DFT results

When Al2Pd4ZrLa (#187) is calculated with r²SCAN, the volume is 19 A^3/atom.